DFT results

| compound | space group | case | method | result |
|---|---|---|---|---|
| FrRb2Ag3Bi2 | R-3m | - | HSE06 | lowest optical-branch frequency at the BZ center (negative for an imaginary mode) 29.41 cm-1 |
| TaIr5 | C2/m | on the lattice of TaPt5 | MACE-MPA-0 (machine-learned potential) | lowest optical-branch frequency at the BZ center (negative for an imaginary mode) 65.42 cm-1 |
| tetragonal SrCa2Ga | P4mm | - | PBEsol | lowest optical-branch frequency at the BZ center (negative for an imaginary mode) 81.90 cm-1; basal-plane ρe-ph at 300 K 34.21 μΩ·cm; 300 K lattice-scattering resistivity along c 34.76 μΩ·cm; electron-phonon coupling constant λ 0.354; mean free path of electrons at 300 K 7.160 nm |
| 3R-Lu2CCl2 | - | - | r2SCAN+D3(BJ) | lowest optical-branch frequency at the BZ center (negative for an imaginary mode) 92.12 cm-1 |
| kesterite Cu2CdGeSe4 | I-4 | - | SevenNet-l3i5 (machine-learned potential) | lowest optical-branch frequency at the BZ center (negative for an imaginary mode) 49.26 cm-1 |
| tetragonal Zr2AgCu | P4mm | - | PET-MAD-S 1.6 (machine-learned potential) | lowest optical-branch frequency at the BZ center (negative for an imaginary mode) 123.6 cm-1 |
| tetragonal Al3P2As | P-4m2 | - | PET-OMat-S (machine-learned potential) | lowest optical-branch frequency at the BZ center (negative for an imaginary mode) 71.45 cm-1; average κL at 300 K 40.15 W/mK; κph(300 K) perpendicular to the c axis 46.90 W/mK; phonon thermal conductivity along the c-axis at 300 K 26.63 W/mK; isotropic average of the lattice thermal conductivity tensor at 300 K in the absence of isotopic disorder 40.15 W/mK |
| tetragonal Zr2MoPd | P4/mmm | - | HSE06 | lowest optical-branch frequency at the BZ center (negative for an imaginary mode) 71.77 cm-1 |
| hexagonal ScGa3O6 | P-6m2 | - | SevenNet-l3i5 (machine-learned potential) | lowest optical-branch frequency at the BZ center (negative for an imaginary mode) 78.36 cm-1 |
| MgSc3O | Pm-3m | - | SevenNet-0 (machine-learned potential) | lowest optical-branch frequency at the BZ center (negative for an imaginary mode) 179.6 cm-1 |
| IrN2 | Pnnm | - | optB88-vdW | lowest optical-branch frequency at the BZ center (negative for an imaginary mode) 168.9 cm-1 |
| BaSBr | C2/m | - | PET-MAD-S 1.6 (machine-learned potential) | lowest optical-branch frequency at the BZ center (negative for an imaginary mode) 25.25 cm-1 |
| monoclinic TaAlSeCl4 | C2 | - | r2SCAN | lowest optical-branch frequency at the BZ center (negative for an imaginary mode) -49.00 cm-1 |
| orthorhombic Mg3TaN3 | Cmcm | +1% biaxial strain in the (100) plane | MACE-MPA-0 (machine-learned potential) | lowest optical-branch frequency at the BZ center (negative for an imaginary mode) 42.08 cm-1 |
| L12 ScRh3 | - | on the lattice of TaRh3 | PET-OMat-S (machine-learned potential) | lowest optical-branch frequency at the BZ center (negative for an imaginary mode) 154.4 cm-1 |
| orthorhombic NbWIrCu | Pmm2 | - | PBEsol | lowest optical-branch frequency at the BZ center (negative for an imaginary mode) 87.49 cm-1 |
| PtAu2Cu | Cmmm | - | HSE06 | lowest optical-branch frequency at the BZ center (negative for an imaginary mode) 45.47 cm-1 |
| tetragonal InAuSb2 | P-4m2 | on the lattice of InGaSb2 | PBEsol | lowest optical-branch frequency at the BZ center (negative for an imaginary mode) 18.10 cm-1 |
| tetragonal Rh2PdSn | I4/mmm | - | PET-MAD-S 1.6 (machine-learned potential) | lowest optical-branch frequency at the BZ center (negative for an imaginary mode) 148.6 cm-1 |
| Hf2ZrRh | P4/mmm | +1.6% uniaxial strain along [110] | PBEsol | lowest optical-branch frequency at the BZ center (negative for an imaginary mode) 78.99 cm-1 |
| wurtz-stannite Cu2ZnSiS4 | - | +0.75% uniaxial strain along [001] | r2SCAN | lowest optical-branch frequency at the BZ center (negative for an imaginary mode) 66.48 cm-1; one-third of the trace of the high-frequency dielectric tensor 6.699; long-wavelength refractive index n∞ averaged over polarisation directions 2.588 |
| Zr2CoIr3In2 | C222 | +2% biaxial strain in the (010) plane | PBEsol | lowest optical-branch frequency at the BZ center (negative for an imaginary mode) 36.14 cm-1 |
| argutite (GeO2) | - | +1.5% shear strain between [001] and [110] | rigid-ion Morse (force field) | lowest optical-branch frequency at the BZ center (negative for an imaginary mode) 216.6 cm-1 |
| monoclinic In4Sb3P | Cm | - | BEEF-vdW | lowest optical-branch frequency at the BZ center (negative for an imaginary mode) 25.32 cm-1 |